DFT results

## orthorhombic YRhGe (space group Pnma, orthorhombic)
a sum over the Fermi surface (r2SCAN on LDA's structure, without spin-orbit coupling) results
resistivity × electron MFP, worst axis: 27.0 10⁻¹⁶ Ω m²
transport spin polarisation Pt (negative for minority spin): 0.0 %